Calculated properties

When Co5Si (Cmmm) is calculated with GGA-PBEsol, the net magnetic moment is 0.92 μB/atom. We ran r²SCAN on Fe2Be15Al2 (R-3m) and found that its net magnetic moment is 0.00 μB/atom. We ran r²SCAN on Sc3Al (Pm-3m) and found that its net magnetic moment is 0.44 μB/atom. When TaW2Si4N9 (P3m1) is calculated with r²SCAN, the net magnetic moment is 0.00 μB/atom. We ran HSE on Zn4PS2I (I-4) and found that its net magnetic moment is 0.00 μB/atom. We ran r2SCAN+U+rVV10 on NaMnSn2Cl8 (P2/m) and found that its net magnetic moment is 0.00 μB/atom. We ran HSE on CdCrSi4O10 (P4/ncc) (same cell size and shape as MgCrSi4O10) and found that its net magnetic moment is 0.25 μB/atom. When SrIr2O6 (P-31m) is calculated with GGA-PBEsol, the net magnetic moment is 0.14 μB/atom. When Na2AgCdBr6 (P1) is calculated with r2SCAN+rVV10, the net magnetic moment is 0.00 μB/atom. We ran HSE on MnNi2In3 (P4/mmm) (P = 3 GPa) and found that its net magnetic moment is 0.00 μB/atom. Experimentally, UPtGa (P-62m) has a saturation moment per atom of 0.4 μB (Fe2P type, polycrystal, 4.2 K, spontaneous moment). We ran DFT-LDA on UPtGa (P-62m) and found that its net magnetic moment is 0.64 μB/atom. When Rb3Pb2CoF9 (P-3m1) is calculated with r2SCAN+U, the net magnetic moment is 0.00 μB/atom. When LaPuZn2Sb2O2 (P4mm) is calculated with r²SCAN, the net magnetic moment is 0.00 μB/atom. When TiAg5Hg (P4/mmm) is calculated with r²SCAN, the net magnetic moment is 0.00 μB/atom. When La3N2F2 (R-3m) is calculated with r2SCAN+D4, the net magnetic moment is 0.00 μB/atom. We ran r2SCANh on MgFe3Cr8O16 (P-4m2) (remark: the magnetic order is undecided) and found that its net magnetic moment is 0.00 μB/atom.